InGaAs₂, Hf interstitial migration, ordered zinc-blende, charge state +2 / HSE06 / migration barrier in the (0 0 1) plane 1.14 eV
BAs (boron arsenide) (F4̄3m), vacancy-assisted diffusion of substitutional Y on B sites, zinc-blende, charge state -3 / HSE06 (remark: In r2SCAN the search met a form with two or more host atoms on other elements' sites, 1.8 eV under the path's top) / migration barrier for 3D diffusion 3.52 eV
Si₃N₄ (silicon nitride), Br interstitial migration, β-phase, charge state +1 / RPA+ on r²SCAN's orbitals (remark: this method missed its lab check) / migration energy along the [0 0 1] direction 0.30 eV
BN (P63/mmc), O migration by the interstitial mechanism, hexagonal, charge -2 / r2SCAN / migration barrier in the (0 0 1) plane 0.25 eV
Al₂O₃ (alumina), Ta interstitial migration, corundum, charge state +2, unpaired electrons: 1 / HSE06 (remark: this method missed its lab check) / migration energy along the [0 0 1] direction 2.87 eV
SnO (P4/nmm), Ge migration by the interstitial mechanism, tetragonal, charge 0 / HSE06 / migration barrier in the (0 0 1) plane 0.68 eV
SiC, As migration by the vacancy mechanism, 3C, on Si's site, paired with a vacancy of Si, charge +1 / HSE06 (remark: In r2SCAN the search met a form with two or more host atoms on other elements' sites, 2.7 eV under the path's top; The program warned of excitonic_instability at the lowest form or on the highest hop, so an electronic state may not be the lowest; At the highest saddle the closed shell isn't the lowest electronic state; If the spin changes on the way, to 2 unpaired electrons, the barrier in r2SCAN could be as low as 5.59 eV; If the spin changes on the way, to 2 unpaired electrons, the barrier in HSE06 could be as low as 6.25 eV; this method missed its lab check) / activation energy for 3D migration 6.99 eV
HfO₂ (hafnium oxide) (P2₁/c), vacancy-assisted diffusion of substitutional F on O sites, monoclinic, charge state +3 / r2SCAN (remark: The guest and the vacancy have formal charges of one sign, so they may repel, and be kept together only by the definition) / migration barrier in the (1 0 0) plane 1.40 eV / max. ETS over solute jumps 0.83 eV / upper bound to the energy barrier for migration in three dimensions 1.94 eV